First-principles data

* Cu2HfTe3 in C2/m, interstitial Hf, in the growth that favours it most: r2SCAN with HSE06 band edges (remark: further charges may be stable) defect formation energy ΔH_D,q (q = +4, E_F = E_V) 2.47 eV, defect formation energy ΔH_D,q (q = +3, E_F = E_V) 2.39 eV, defect formation energy ΔH_D,q (q = +2, E_F = E_V) 2.86 eV, defect formation energy ΔH_D,q (q = +1, E_F = E_V) 3.18 eV
* Mg2VN3 in Cmc2_1, vanadium on the magnesium site, in the growth that favours it most: r2SCAN with HSE06 band edges (remark: further charges may be stable) defect formation energy ΔH_D,q (q = +3, E_F = E_V) -3.69 eV, defect formation energy ΔH_D,q (q = +2, E_F = E_V) -2.53 eV, defect formation energy ΔH_D,q (q = +1, E_F = E_V) -0.90 eV
* wurtzite-stannite Cu2CdGeSe4, fluorine-for-selenium substitution, site 4b at 0.23 0.85 0.86, in the growth that favours it most: r2SCAN with HSE06 band edges defect formation energy ΔH_D,q (q = +1, E_F = E_V) 0.83 eV, defect formation energy ΔH_D,q (q = -1, E_F = E_V) 2.35 eV
* M-LiTa3O8, lithium self-interstitial, in the growth that favours it most: r2SCAN with HSE06 band edges (remark: further charges may be stable) defect formation energy ΔH_D,q (q = +1, E_F = E_V) -3.31 eV, defect formation energy ΔH_D,q (q = 0, E_F = E_V) 1.25 eV
* AsF5 in I4/m, vacancy on the fluorine sublattice, site 8h at 0.07 0.26 0, in the growth that favours it most: r2SCAN+rVV10 with HSE06 band edges (remark: By its imaginary polar vibration the perfect crystal would distort at 0 K, and these numbers are for the undistorted form) defect formation energy ΔH_D,q (q = +1, E_F = E_V) -2.77 eV, defect formation energy ΔH_D,q (q = 0, E_F = E_V) 1.49 eV, defect formation energy ΔH_D,q (q = -1, E_F = E_V) 6.01 eV
* Ca2Mg2GeSi in P4mm, silicon on the germanium site, in the growth that favours it most: r2SCAN with HSE06 band edges defect formation energy ΔH_D,q (q = 0, E_F = E_V) -0.09 eV
* CdSO4·H2O in P21/c, interstitial Li, in the growth that favours it most: r2SCAN with HSE06 band edges (remark: further charges may be stable) defect formation energy ΔH_D,q (q = +1, E_F = E_V) -2.12 eV, defect formation energy ΔH_D,q (q = 0, E_F = E_V) 2.36 eV, defect formation energy ΔH_D,q (q = -1, E_F = E_V) 8.34 eV
* Bi2Al4O9 in Pbam, magnesium-for-aluminum substitution, site 4e at 0 0 0.26, in the growth that favours it most: r2SCAN with HSE06 band edges (remark: further charges may be stable) defect formation energy ΔH_D,q (q = 0, E_F = E_V) 1.37 eV, defect formation energy ΔH_D,q (q = -1, E_F = E_V) 2.53 eV